[optB86b-vdW] tetragonal Cu₄Sn (I4/m, No. 87): density of states N(E) averaged over approximately E_F ± 0.4 eV = 0.267 states/eV per atom
[HSE06] Co5In2Ni (Cm): density of states N(E) averaged over approximately E_F ± 0.4 eV = 0.258 states/eV per atom, spin polarization near the Fermi level = -23.59 %, largest local spin magnetic moment μ_spin = 2.344 μ_B
[LDA] orthorhombic ZrGe (Pnma, No. 62), Ta-for-Zr substitution, 1 out of 16 (remark: doubtful: the average over energy may be far from the value at the Fermi level itself, and can even change the other way): density of states N(E) averaged over approximately E_F ± 0.4 eV = 0.340 states/eV per atom
[optPBE-vdW] orthorhombic Zr₂Ir₃Ni₃ (Pmmm, No. 47): density of states N(E) averaged over approximately E_F ± 0.4 eV = 0.819 states/eV per atom
[MS0] Ta₅Te₂, Nb-for-Ta substitution (next to 13 Ta and 1 Te) in a sheet, 1 out of 20: density of states N(E) averaged over approximately E_F ± 0.4 eV = 0.719 states/eV per atom
[r2SCAN] tetragonal MnGaGe (P4/nmm, No. 129), Ti-for-Ga substitution, 1 out of 8 (remark: doubtful): density of states N(E) averaged over approximately E_F ± 0.4 eV = 0.463 states/eV per atom, spin polarization near the Fermi level = -20.44 %, total spin moment m_s of the cell = 23.54 μ_B, largest local spin magnetic moment μ_spin = 3.433 μ_B
[PBEsol] tetragonal Ba₂ZnAl₇ (P4̄m2, No. 115): density of states N(E) averaged over approximately E_F ± 0.4 eV = 0.302 states/eV per atom
[PBEsol] orthorhombic RuPt (Pmma, No. 51), with the lattice vectors of FePt: density of states N(E) averaged over approximately E_F ± 0.4 eV = 1.318 states/eV per atom
[LDA] monoclinic NbMo₃W₂CN₅ (Pm, No. 6): density of states N(E) averaged over approximately E_F ± 0.4 eV = 0.423 states/eV per atom
[TM] Ca2Rh4InSb3 (C222), Ge substituting for Sb (5-fold site), 1 in 9: density of states N(E) averaged over approximately E_F ± 0.4 eV = 0.553 states/eV per atom
[vdW-DF-cx] orthorhombic LaPdGa (Imm2, No. 44): density of states N(E) averaged over approximately E_F ± 0.4 eV = 0.684 states/eV per atom
[HSEsol] orthorhombic Pd₅CuIn₂ (Pbam, No. 55): density of states N(E) averaged over approximately E_F ± 0.4 eV = 0.232 states/eV per atom
[HSE06] monoclinic ZrTiGaC (Pm, No. 6), 2/2 SL: density of states N(E) averaged over approximately E_F ± 0.4 eV = 0.297 states/eV per atom
[r2SCAN] trigonal IrSn (P3̄m1, No. 164), W-for-Sn substitution, 1 out of 18: density of states N(E) averaged over approximately E_F ± 0.4 eV = 0.392 states/eV per atom
[r2SCAN] trigonal PdNi₂Ag₃In₉ (P3m1, No. 156), neutral In vacancy (next to 3 Ag, 6 In, 1 Ni and 1 Pd), supercell of 45 atoms: density of states N(E) averaged over approximately E_F ± 0.4 eV = 0.312 states/eV per atom
[HSE06] cubic AlSe (Fm3̄m, No. 225): density of states N(E) averaged over approximately E_F ± 0.4 eV = 0.345 states/eV per atom, ω_max(Γ) of the simulation cell = 156.0 cm-1
[HSE06] cubic ZnIn₇ (Fm3̄m, No. 225), Mg-for-Zn substitution, 1 out of 4 (remark: doubtful): density of states N(E) averaged over approximately E_F ± 0.4 eV = 0.489 states/eV per atom
[rVV10] 6R-TaS₂, C-for-S substitution (site 3 of 4), 1 out of 16: density of states N(E) averaged over approximately E_F ± 0.4 eV = 0.431 states/eV per atom
[PBEsol] tetragonal Ta₄FeP (P4/mcc, No. 124), (001) biaxial strain, ε = +2.4%: density of states N(E) averaged over approximately E_F ± 0.4 eV = 0.900 states/eV per atom, ΔE vs. the undeformed cell = 22.13 meV/atom, average in-plane stress (tensile positive) = 9.199 GPa
[r2SCAN+SOC] tetragonal Y₂Pt₄Al₃Ge (P4̄m2, No. 115), neutral native Ge interstitial, supercell of 30 atoms: density of states N(E) averaged over approximately E_F ± 0.4 eV = 0.432 states/eV per atom
[r2SCAN+rVV10] monoclinic Sr₂Pd₃ (C2/c, No. 15), Ba-for-Sr substitution, 1 out of 12: density of states N(E) averaged over approximately E_F ± 0.4 eV = 0.283 states/eV per atom
[r2SCAN] tetragonal BaMgZnGa₂ (I4̄m2, No. 119): density of states N(E) averaged over approximately E_F ± 0.4 eV = 0.446 states/eV per atom
[PBEsol] tetragonal RuIrNi₂Cu₈ (I4/mmm, No. 139): density of states N(E) averaged over approximately E_F ± 0.4 eV = 0.859 states/eV per atom, modulus of rigidity (Hill average) = 69.93 GPa, Hill-averaged Young's modulus = 188.3 GPa, elastic stiffness c11 = 283.6 GPa, elastic stiffness c12 = 168.6 GPa, elastic stiffness c13 = 179.8 GPa
[MS1] tetragonal RhSn₂ (I4/mcm, No. 140): density of states N(E) averaged over approximately E_F ± 0.4 eV = 0.366 states/eV per atom